Simulation summary

Q: What does r²SCAN+U give for Cr1 O4 Ru1 (P2/c)?
A: The net spin moment is 0.00 μB/atom.

Task: estimate the PBE+SOC result for fluorite CdF2.
Answer: theoretical energy gap 3.07 eV
Experiment gives it a band gap of 8.0 eV (cubic fluorite).

Q: What does rVV10 give for an isolated sheet of C (R-3m) (2L)?
A: The cleaving energy is 0.44 J/m2.

Q: What does vdW-DF-cx give for Ge1 Ta1 W1 (P3m1)?
A: The mean atomic volume is 17.2 A^3/atom.

Task: estimate the PET-OMat-S (machine-learned potential) result for C3 Ta1 Ti1 W1 (I4mm).
Answer: lowest q = 0 optical phonon frequency ν_opt (minus sign if imaginary) 109.0 cm-1

Q: What does r2SCAN give for Pt3 Rh1 Zn4 (I4/mmm)?
A: The ρ is 14.23 g/cm³, the signed distance to the hull of all other phases (positive above) is 10 meV per atom, the crystal binding energy relative to isolated atoms is 4.14 eV/atom and the density of states at the Fermi level is 0.19 per eV per atom.

Task: estimate the HSE06 result for Cs3BiBr6 (Fm-3m).
Answer: theoretical direct band gap 4.24 eV

Task: estimate the r²SCAN+rVV10 result for Cl2 O8 Sr1 (P4/nnc).
Answer: theoretical direct band gap 6.64 eV